Simulation summary

Q: What does r2SCAN give for Cu₄Hf₃Si₄ (Immm) (remark: has imaginary modes)?
A: The most imaginary phonon frequency is -31 cm-1 and the highest phonon frequency is 414 cm-1.

Q: What does r2SCAN+rVV10 give for InZnYSe₃ (Cmcm) (remark: has imaginary modes)?
A: The most imaginary phonon frequency is -10 cm-1, the highest phonon frequency is 244 cm-1 and the highest longitudinal phonon frequency at gamma is 244 cm-1.

Task: estimate the r2SCAN+U result for PbFe(SeO4)2 (C2/m) (remark: has imaginary modes).
Answer: most imaginary phonon frequency -34 cm-1, highest phonon frequency 937 cm-1 and highest longitudinal phonon frequency at gamma 937 cm-1

Q: What does r2SCAN+rVV10 give for C16H20CuN4O6 (P-1) (remark: has imaginary modes)?
A: The most imaginary phonon frequency is -470 cm-1, the highest phonon frequency is 3772 cm-1 and the highest longitudinal phonon frequency at gamma is 3772 cm-1.

Q: What does r2SCAN+U give for BaYFe4O7 (C2) (remark: has imaginary modes)?
A: The most imaginary phonon frequency is -171 cm-1, the highest phonon frequency is 657 cm-1 and the highest longitudinal phonon frequency at gamma is 642 cm-1.

Q: What does r2SCAN give for CaHf2WO8 (Cmmm) (remark: has imaginary modes)?
A: The most imaginary phonon frequency is -16 cm-1 and the highest phonon frequency is 883 cm-1.

Q: What does r2SCAN+rVV10 give for NiS2F2 (P-1) (remark: has imaginary modes)?
A: The most imaginary phonon frequency is -190 cm-1.

Task: estimate the r2SCAN+rVV10 result for NdTeO₃Br (P4/nmm) (remark: has imaginary modes).
Answer: most imaginary phonon frequency -147 cm-1, highest phonon frequency 820 cm-1 and highest longitudinal phonon frequency at gamma 679 cm-1

Task: estimate the r2SCAN result for V₂Ag₂O₇ (C2/m) (remark: has imaginary modes).
Answer: most imaginary phonon frequency -38 cm-1, highest phonon frequency 968 cm-1 and highest longitudinal phonon frequency at gamma 965 cm-1

Q: What does r2SCAN+U give for FeCuF₆ (Fm-3m) (remark: has imaginary modes)?
A: The most imaginary phonon frequency is -66 cm-1, the highest phonon frequency is 637 cm-1 and the highest longitudinal phonon frequency at gamma is 615 cm-1.